compound  space group  case  theory  remark  result  lab value
SrZrSe3  Pnma  -  r²SCAN+rVV10 and r²SCAN  -  electron Fröhlich coupling constant 1.48; conduction-band polaron binding energy 38 meV; polaron mass for electrons 0.77 m_e; Fröhlich coupling constant α for holes 1.22; binding energy of the hole polaron 31 meV; hole polaron effective mass 0.51 m_e  -
garnet-type Ca₃In₂Si₃O₁₂  -  phosphorus-for-silicon substitution  r²SCAN with HSE06 band edges  further charges may be stable  number of unpaired electrons in the +1 charge state 0.00; number of unpaired electrons in the 0 charge state 1  -
antiperovskite tetramanganese nitride  Pm-3m  dilute Si impurity  DFT (r2SCAN)  it replaces Mn; with a chemical potential of -0.04 eV for the replaced atom  solution energy relative to the elemental solute 0.10 eV  -
DyAg₅F₈  I-4  -  DFT (r2SCAN)  4f levels left out  E above hull 12 meV/atom; density ρ 7.48 g/cm³  -
8H-silicon carbide  P6₃mc  -  DFT (r2SCAN)  -  max. phonon frequency 978 cm^-1; highest longitudinal-optic mode frequency at the Brillouin zone centre 978 cm^-1; average phonon frequency 602 cm^-1; Debye temperature from the first moment of the phonon density of states 1156 K; largest phonon band gap 108 cm^-1; zero-point vibrational energy 112.0 meV/atom  SiC (3C, F-43m): zone-centre LO phonon = 972.7 cm⁻¹ (single crystal, 298 K, zero-pressure value of fit to pressure-dependent data, Raman scattering), Debye temperature = 1200 K
tantalum hemicarbide (10-10)/lanthanum yttrium oxide (110)  -  -  r²SCAN+rVV10  this method failed a lab check: work of separation  work of separation 2.50 J/m²  -
Fe₃Cu  Cmmm  -  DFT (r2SCAN)  -  unscreened Drude plasma frequency ħω_p 6.46 eV; unscreened plasma energy (minimum over polarisation directions) 5.67 eV; energy of the lowest plasmon mode 15.28 eV; Q_LSP (−ε′/ε″) at 633 nm 0.34; solar absorptance α_s (opaque) 35 %; fraction of daylight transmitted by a 10-nm-thick film 28 %  -
Hf₂MoC₃  P-3m1  -  DFT (r2SCAN)  -  Mo–C nearest-neighbor distance 2.22 Å; Hf–C nearest-neighbor distance 2.28 Å  -